DFT results

When a GeS/WSi₂N₄ heterobilayer is calculated with r²SCAN+rVV10 with HSE06 band edges, the conduction band offset (GeS relative to WSi₂N₄) is -0.114 eV. We ran r²SCAN+rVV10 with HSE06 band edges on a MoSeTe/PdSe₂ heterobilayer and found that its conduction band offset (MoSeTe relative to PdSe₂) is 0.202 eV.